First-principles data

DFT-r2SCAN run on HfWO4 (space group P2/c), (22-1) surface (remark: perhaps lowered by a distortion) finished: surface energy γ = 0.81 J m⁻²
r2SCAN+U run on CoCu2TeO6 (111) surface (space group No. 24) finished: surface energy γ = 1.09 J m⁻²
DFT-r2SCAN run on ScPb3 (space group Pm-3m), (331) surface finished: surface energy γ = 0.35 J m⁻²
GAM run on KGeNO (100) surface (space group No. 29), 5.7 Å slab (remark: doubtful: it includes the strain energy of another functional's geometry) finished: surface energy γ = 0.66 J m⁻²
MS-B86bl run on AlRu2Si (110) surface (space group No. 123), 4.1 Å slab (remark: doubtful: it includes the strain energy of another functional's geometry) finished: surface energy γ = 2.49 J m⁻²
DFT-r2SCAN run on ZnCo (101) surface (space group No. 123) finished: surface energy γ = 1.51 J m⁻²
r2SCAN+rVV10 run on SnBeCu2Te4 (112) surface (space group No. 82) (remark: may be polar) finished: surface energy γ = 0.51 J m⁻²
DFT-r2SCAN run on TlCrTe2 (space group P-3m1), (0001) surface finished: surface energy γ = 0.19 J m⁻²
r2SCAN+rVV10 run on orthorhombic NbSrO3 (121) surface finished: surface energy γ = 1.69 J m⁻²
r2SCAN+rVV10 run on Ba5Ru2O9(O2) (space group C2/c), (110) surface finished: surface energy γ = 0.97 J m⁻²
DFT-r2SCAN run on Ni4GeSi (space group P21/m), (013) surface, no spin finished: surface energy γ = 1.69 J m⁻²
r2SCAN+rVV10 run on PdMgTe (331) surface (space group No. 216) finished: surface energy γ = 0.94 J m⁻²